Calculated properties

formula	symmetry	method	result
cubic intermetallic La3RuSn	Pm-3m, No. 221	HSE12s	unit cell volume (Z = 1) 159.9 Å³; volume per atom 31.97 Å³
triclinic intermetallic Zr5Mo	P-1, No. 2	hybrid DFT (HSE06)	unit cell volume 131.5 Å³; number of formula units Z 1
wurtzite AlSb	P6_3mc, No. 186	PW91	unit cell volume 120.1 Å³; number of atoms in the cell 4
K2SrTaNb5Cl18	P1	hybrid DFT (HSE06)	unit cell volume (27 atoms) 679.3 Å³